When Fr₃HBr₂ in P3̄m1, No. 164 is calculated with DFT (PBEsol), the highest Gamma-point phonon wavenumber of the calculated cell is 520.2 1/cm.
When Sn₂Ge₂Te₅Se₃ in P1, No. 1 is calculated with DFT (PBEsol), the highest Gamma-point phonon wavenumber of the calculated cell is 270.5 1/cm and the ΔE_mix vs. P4̄2c SnGeSe₄ and P4̄2c SnGeTe₄ is 4.570 meV per atom.
When CaZnOS in P3m1, No. 156 is calculated with MACE-MPA-0 (machine-learned potential), the highest Gamma-point phonon wavenumber of the calculated cell is 498.9 1/cm.
When La2Fe3MoC4 in C222 is calculated with MACE-MPA-0 (machine-learned potential), the highest Gamma-point phonon wavenumber of the calculated cell is 565.0 1/cm and the ΔE_mix vs. I4/mmm LaFe₂C₂ and I4/mmm LaMo₂C₂ is 64.77 meV per atom.
When NbCo5 in Cmmm is calculated with MACE-MPA-0 (machine-learned potential), the highest Gamma-point phonon wavenumber of the calculated cell is 235.4 1/cm.
We ran MACE-MPA-0 (machine-learned potential) on MgGeZn₂S₂O₂ in Pmm2, No. 25 and found that its highest Gamma-point phonon wavenumber of the calculated cell is 502.8 1/cm.
When orthorhombic CdTiO₃ in Pnma, No. 62 is calculated with DFT (PBEsol), the highest Gamma-point phonon wavenumber of the calculated cell is 764.0 1/cm.
When BaSiCl₅F in I4mm, No. 107 is calculated with PET-MAD-S 1.6+D3(BJ) (machine-learned potential), the highest Gamma-point phonon wavenumber of the calculated cell is 668.6 1/cm.